Computed values

Task: estimate the r2SCAN+rVV10 with HSE06 band edges result for P42/nmc ZrO2(001) on Pnna GeAsSe(001).
Answer: valence-band offset (ZrO2 minus GeAsSe) -2.02 eV and conduction-band offset (ZrO2 minus GeAsSe) 1.40 eV

Task: estimate the r2SCAN+D3(BJ) result for C26H10N4S4 (space group P-1) (remark: doubtful).
Answer: orientationally averaged effective hole mass (harmonic average) 3.335 mₑ

Q: What does r2SCAN meta-GGA give for Sr4Ag3Ga (space group Pmm2)?
A: The wavelength at the reflectance minimum is 430 nm and the R at the reflectance dip is 45 %.

Task: estimate the r2SCAN meta-GGA result for the silver ruthenium oxide Ag4RuO5 (space group P-1, triclinic).
Answer: net magnetic moment μ 0.30 μB per atom

Q: What does r2SCAN meta-GGA give for Ca2Zn6Sn intermetallic (space group P-3m1, trigonal)?
A: The imaginary part of the dielectric constant due to interband transitions at 3 eV is 12 and the imaginary part of the dielectric constant due to interband transitions at 5 eV is 4.2.

Task: estimate the r2SCANh result for AsGa2In4P5 (space group P3m1, trigonal) (+3% uniaxial strain along [1-100]).
Answer: calculated E_gap 0.85 eV

Q: What does r2SCAN+rVV10 give for CsGdS4Si (space group P212121, orthorhombic) (at 600 K)?
A: The a-axis lattice thermal conductivity of a single 100 nm grain is 0.52 W/(m·K), the lattice thermal conductivity along the b axis within a single 100 nm grain is 0.74 W/(m·K) and the lattice thermal conductivity along the c axis within a single 100 nm grain is 0.28 W/(m·K).

Task: estimate the r2SCAN meta-GGA result for the (100) surface of FeNi6 intermetallic (space group I4/mmm, tetragonal) (3.7 Å film).
Answer: specific surface energy 2.48 J/m2

Task: estimate the r2SCAN meta-GGA result for Sm3Ir4Sn13 (space group Pm-3n).
Answer: compression modulus 99 GPa

Task: estimate the HSE06 hybrid DFT result for Ga_Zn (site 2 of 4) in HgSSe2Zn2 (space group Pm, monoclinic) (1 in 8) (remark: doubtful: it includes the strain energy of another functional's geometry).
Answer: substitution energy 1.40 eV

Task: estimate the r2SCAN+rVV10 result for the Pb2ZrTiO6 (100) (I4mm) [perovskite (110)]/Si3Ge (110) (P-4m2) [diamond structure (100)] interface, lattice match 2.
Answer: d_min (film–substrate) 1.67 Å

Q: What does r2SCAN+rVV10 give for the Sr2TiO4 (001) (I4/mmm)/InP (100) (F-43m) interface?
A: The work of separation per unit area is 0.879 J/m2, the d_min (film–substrate) is 2.14 Å and the interface dipole is -2.87 eV.

Q: What does r2SCAN+rVV10 give for Cu2CdGeTe3S (space group Cm)?
A: The elastic stiffness C11 is 96.4 GPa, the elastic stiffness C12 is 31.4 GPa, the elastic stiffness C13 is 50.3 GPa, the elastic stiffness C22 is 100 GPa, the elastic stiffness C23 is 48.8 GPa and the elastic stiffness C33 is 76.3 GPa.

Task: estimate the r2SCAN meta-GGA result for Fe2CuGa intermetallic (space group P4/mmm, tetragonal).
Answer: E_f -0.06 eV atom⁻¹

Task: estimate the HSE06 hybrid DFT result for O3TeY3 (space group R-3, rhombohedral).
Answer: calculated Eg (direct) 1.12 eV, calculated electronic band gap Eg with SOC included 0.44 eV and calculated SOC-corrected minimum direct gap 1.12 eV

Task: estimate the r2SCAN + spin-orbit coupling result for free holes in wurtzite-stannite CdCu2GeS4 (space group Pmn21, orthorhombic) (remark: The undoped crystal's own electrons and holes change the coefficient by 10 μV/K or more up to 10¹⁹ per cm³ at 900 K, and the second set's often at heavier doping and lower temperature too. Those values hang on the gap, and on giving electrons and holes the same relaxation time. r2SCAN usually makes a gap too narrow. HSE06 gives these bands a gap of 1.67 eV).
Answer: (S²σ/τ)_max at T = 300 K 11 ×10¹⁰ W/(m K² s), (S²σ/τ)_max at T = 600 K 28 ×10¹⁰ W/(m K² s) and (S²σ/τ)_max at T = 900 K 43 ×10¹⁰ W/(m K² s)